LiGe2As3 (Cc) / r2SCAN+rVV10 / cell volume V (24 atoms) 541.9 Å³
Fe4Pt (I4/mmm) / r2SCAN meta-GGA / cell volume V 126.8 Å³ / number of formula units Z 2
MgTl2Se2 (P-3m1) / r2SCAN meta-GGA / cell volume V 141.4 Å³ / number of atoms in the cell 5
Ni3Fe2 (Immm) / MACE-MPA-0 (machine-learned potential) / cell volume V 113.4 Å³ / number of atoms in the cell 10
Ti3Ni3PtBi4 (Cm) / r2SCAN meta-GGA / cell volume V (22 atoms) 449.8 Å³
Nb2Co2GaAs (I-42d) / r2SCAN meta-GGA / cell volume V 364.3 Å³ / number of formula units Z 4
TiLiRbF6 (P312) / vdW-DF-C09 / cell volume V 141.9 Å³ / number of atoms in the cell 9 / volume per atom 15.77 Å³
MgGeN2 (R-3m) / DFT (PBE) / cell volume V (hexagonal axes) 116.5 Å³ / number of formula units Z 3
calcium zirconium oxide (CaZrO3) (R3c) / r2SCAN meta-GGA / cell volume V (hexagonal axes, Z = 6) 397.5 Å³
NiPdFe (I4mm) / EAM (force field) / cell volume V (6 atoms) 75.51 Å³ / volume per atom 12.59 Å³
ZrTiZn10 (C2/m) / HISS / cell volume V 370.0 Å³ / number of formula units Z 2 / volume per atom 15.42 Å³
BiAgMg (P4/nmm) / r2SCAN+rVV10 / cell volume V (6 atoms) 139.3 Å³
Ti2AgAl3 (Cmmm) / HSE06 hybrid DFT / cell volume V 192.7 Å³ / number of formula units Z 2
AuCuGe (I-4m2) / r2SCAN meta-GGA / cell volume V (Z = 50) 2602 Å³ / volume per atom 17.35 Å³
Hf3ZrO8 (C222) / DFT (PBE) / cell volume V (24 atoms) 342.1 Å³
Sc4SbTe3S (Cm) / DFT (PBEsol) / cell volume V 447.3 Å³ / number of atoms in the cell 18
WPtCaO6 (P312) / HSE06 hybrid DFT / cell volume V (9 atoms) 116.9 Å³
Al4InSbAs4 (Imm2) / DFT (PBEsol) / cell volume V 500.7 Å³ / number of formula units Z 2
PtRb2Te2 (Immm) / WC / cell volume V (Z = 2) 341.8 Å³ / volume per atom 34.18 Å³
CsB4O6 (R-3) / r2SCAN meta-GGA / cell volume V (hexagonal axes) 863.3 Å³ / number of atoms in the cell 66 / volume per atom 13.08 Å³
MgB2Ge2 (Pnnm) / MACE-MPA-0 (machine-learned potential) / cell volume V (Z = 2) 148.3 Å³
Co4Hf3Mg (R-3m) / r2SCAN meta-GGA / cell volume V (hexagonal axes) 364.1 Å³ / number of formula units Z 3 / volume per atom 15.17 Å³
Ba2Ca2Hg (I4/mmm) / r2SCAN meta-GGA / cell volume V (Z = 2) 447.1 Å³ / volume per atom 44.71 Å³
PbSnBa2O6 (I4/m) / DFT (PBEsol) / cell volume V 296.8 Å³ / number of formula units Z 2